Cu2MgRh4S8 (space group R-3m) by HSE06+SOC => equilibrium electron-hole pair density of the undoped crystal at 600 K 2.9e+16 per cm³, equilibrium electron-hole pair density of the undoped crystal at 900 K 1.2e+18 per cm³
CeY2PuSe4 (space group P2/m) by DFT-HSE06 => calculated E_g 0.0 eV
Cu5As (space group Cmmm) by r2SCAN+rVV10 => mean atomic volume 12 Å^3/atom
TiTaSnC (space group P-6m2) by DFT-r2SCAN => plasma frequency 4.86 eV, v_F,rms 4.95 ×10⁵ m/s, resistivity–mean free path product (ρλ) 12.1 ×10⁻¹⁶ Ω m², lowest free-carrier plasma energy 2.92 eV, largest intraband plasma frequency 5.59 eV, product of resistivity and electron mean free path along the most favourable axis 9.20 ×10⁻¹⁶ Ω m²
YThPd6 (space group P4/mmm) by DFT-r2SCAN => Bader partial charge averaged over Y sites 1.74 e, Bader partial charge averaged over Th sites 1.79 e, Bader partial charge averaged over Pd sites -0.59 e
KCuC2N2 (space group R-3m) by DFT-PBEsol => frequency of the lowest Γ-point optical mode (negative values denote imaginary frequencies) 53.97 cm-1, orientationally averaged electronic relative permittivity ε_r,∞ 2.413, n_avg (long-wavelength limit, mean over directions) 1.553, birefringence n_∥ − n_⊥ relative to the optic axis 0.248 [experiment: KCuC2N2 (P21/c): refractive index 1.705 (at 589 nm, middle principal value)]
ZrCuZn5 (space group P4/mmm) by DFT-r2SCAN => imaginary part of the interband dielectric function at 3 eV 16, imaginary part of the interband dielectric function at 5 eV 9.0
BaCuTe2 (space group I-4m2) by DFT-r2SCAN => θ_D from the mean sound velocity 191.8 K
Ba2Ga7Rh (space group P-4m2) by DFT-r2SCAN => optical reflectivity R at 450 nm 53 %, optical reflectivity R at 550 nm 61 %, optical reflectivity R at 633 nm 63 %, optical reflectivity R at 650 nm 63 %
t-ZrO2(101)/α-GaGeTe(0001) by r2SCAN+rVV10 => work of separation W_sep 0.33 J m-2, closest atomic contact across the interface 3.27 angstrom, interfacial dipole energy 0.63 eV
Bi6TiV2O16 (space group C2) by DFT-r2SCAN => largest linear electro-optic coefficient 6.89 pm/V, maximum n³r 88.9 pm/V, maximum electro-optic figure of merit n³r/ε (ε along the field) 1.95 pm/V
Al3AsP2 (space group P3m1), at 1 GPa by optB88-vdW => calculated E_g 1.5 eV